Computed values

| crystal | space group | case | method | remark | result |
|---|---|---|---|---|---|
| InGa2P3 | Cmc21 | under biaxial strain of -1.2% in the (100) plane | GGA-PBEsol | without LO-TO splitting | top zone-centre optical mode 389 1/cm |
| BaNiF5 | Immm | - | r2SCAN+U shifted to the HSE06 gap | - | refractive index na at 589 nm 1.63; refractive index for 589 nm light polarised parallel to the b-axis 1.75; refractive index along the c axis at 589 nm 1.69 |
| amorphous O71.43Ta28.57 | - | I on the O site (I_O), ⟨E_f⟩ over sites, EF − E_VBM = 0 eV, reservoirs: I2 solid and O2 molecules | r²SCAN | the same calculation in HSE06 failed its lab check; a learned potential made the glass | E_f (q = +1) 2.34 eV; E_f (q = 0) 5.86 eV; E_f (q = -1) 9.36 eV |
| YF3 | Cmcm | - | HSE | - | calculated electronic band gap 9.86 eV |
| PtS2Cl6 | P-1 | - | PET-OMat-S+D3(BJ) (machine-learned potential) | - | V/N 25.2 Å³/atom |
| V2O5 | Cmcm | interstitial H (H_i), μi fixed by the host's decomposition phases | r2SCAN+rVV10 with HSE06 band edges | further charges may be stable | energy of formation for net charge +1 with the electron chemical potential at the VBM -1.78 eV; energy of formation for net charge 0 with the electron chemical potential at the VBM 1.20 eV; energy of formation for net charge -1 with the electron chemical potential at the VBM 5.89 eV |
| NaLaZr2O6 | C2/c | - | MACE-MPA-0 (machine-learned potential) | - | lowest optical phonon frequency at Γ (imaginary shown as negative) 49.57 1/cm |
| Na3Fe3(PO4)4 | C2/c | - | r2SCAN+U | - | paramagnetic Curie temperature θp -165 K |
| KErO2 | R-3m | Cl on the O site (Cl_O) | HSE | 4f levels left out | (0/+1) level relative to the valence band maximum 5.58 eV; (0/+1) level's depth below the conduction band minimum 0.06 eV |
| Ga5Al3Se7S | P3m1 | at 1 GPa | DFT-LDA | - | average electron effective mass 0.20 mₑ |
| Sr6P3N | R-3 | - | r²SCAN | - | V/N 31.7 Å³/atom |
| Sc3HfCu4 | R-3m | - | r²SCAN | - | resistivity × MFP, worst axis 11.8 ×10⁻¹⁶ Ω m² |
| HfAl7 | Fm-3m | - | OFR2 | - | calculated electronic band gap 0.00 eV |
| Sr4As2O(101) [I4/mmm] on a TiO2(100) [P42/mnm] substrate, fit 2 | - | - | r2SCAN+rVV10 | - | work of separation 1.07 J/m²; shortest interfacial contact distance 2.38 Å; dipole potential step across the interface -2.70 eV |
| Ca4Mg3Ir2 | C2/m | - | r²SCAN | - | NN Mg–Ir separation 2.68 Å; NN Ca–Ir separation 2.92 Å |
| Zr2ON2 | C2/m | - | r²SCAN | - | electron DOS effective mass 1.1 mₑ; NC (300 K) 2.8e+19 cm^-3; E_CB2 − E_CB1 1.16 eV; hole mass 1.4 mₑ; m*_DOS,h 4.2 mₑ; effective DOS Nv (T = 300 K) 2.2e+20 cm^-3 |